DFT results

Task: estimate the DD-r2SCANH with spin-orbit coupling result for Be3 Cd1 Te4 (#121).
Answer: excess of the smallest direct bandgap over the fundamental bandgap at the DD-r2SCANH level 0.03 eV

Q: What does DD-r2SCANH give for ordered Sc0.5Al0.5N (#33)?
A: The excess of the smallest direct bandgap over the fundamental bandgap at the DD-r2SCANH level is 0.03 eV.

Q: What does DD-r2SCANH with spin-orbit coupling give for ordered Ga0.5Al0.5Sb (#115)?
A: The excess of the smallest direct bandgap over the fundamental bandgap at the DD-r2SCANH level is 0.17 eV.

Q: What does DD-r2SCANH with spin-orbit coupling give for Zn(OH)2·H2O (#146)?
A: The excess of the smallest direct bandgap over the fundamental bandgap at the DD-r2SCANH level is 0.00 eV.

Q: What does DD-r2SCANH with spin-orbit coupling give for ilmenite-type TlSbO3 (R-3)?
A: The excess of the smallest direct bandgap over the fundamental bandgap at the DD-r2SCANH level is 0.20 eV.

Task: estimate the DD-r2SCANH with spin-orbit coupling result for Ba1 O7 Pb1 V2 (#7).
Answer: excess of the smallest direct bandgap over the fundamental bandgap at the DD-r2SCANH level 0.03 eV

Q: What does DD-r2SCANH with spin-orbit coupling give for C1 N2 Zn1 (#131)?
A: The excess of the smallest direct bandgap over the fundamental bandgap at the DD-r2SCANH level is 0.60 eV.